| Crystal | Symmetry | Functional | Remark | Result |
|---|---|---|---|---|
| α-NbPd₃ | - | GGA-PBEsol | - | volume of the unit cell (8 atoms) 119.8 Å³ |
| LiTiNO | P-6m2 | LDA | - | unit cell volume (Z = 1) 38.92 Å³; volume per atom 9.729 Å³ |
| MgGa₂S₄ | No. 111 | SOGGA | - | cell volume V (Z = 1) 149.1 Å³ |
| AuAsS₂ | No. 6 | SevenNet-l3i5+D3(BJ) (machine-learned potential) | doubtful: it relaxed to a cell whose proportions differ from the given one's by over 8% | unit-cell volume 85.26 Å³; number of atoms in the cell 4 |
| Cd4S2SeTe | I-42m | PET-MAD-S 1.6+D3(BJ) (machine-learned potential) | - | cell volume 895.4 Å³; number of atoms in the cell 32 |
| Fr₂TlBr₅ | No. 123 | r²SCAN | - | cell volume V (Z = 1) 351.0 Å³; volume per atom 43.87 Å³ |
| Be₂SiC₂ | No. 115 | r²SCAN | - | conventional cell volume (5 atoms) 40.55 Å³; volume per atom 8.110 Å³ |
| Pd₈PtGe₂ | No. 12 | r²SCAN | - | unit cell volume (Z = 2) 330.2 Å³; volume per atom 15.01 Å³ |